DFT (r2SCAN) run on high-cristobalite AlPO4 finished: unit cell volume = 418.3 Å³, number of formula units Z = 4, volume per atom = 17.43 Å³
rVV10 run on Ga2TeSe4 [C2/m] finished: unit-cell volume (14 atoms) = 380.5 Å³, volume per atom = 27.18 Å³